Computed values

Bi$_{2}$WO$_{4}$(TeO$_{3}$)$_{2}$ [C2/c], $\mathrm{Sn_{Bi}}$ by DD-RSH-CAM (remark: further charges may be stable) -> transition level above valence band (+1/-1) 2.47 eV, transition level below conduction band (+1/-1) 2.12 eV
SrAu$_{2}$CuGe [Imm2] by DFT-PBEsol (remark: without LO-TO splitting) -> highest zone-center phonon frequency 226 cm⁻¹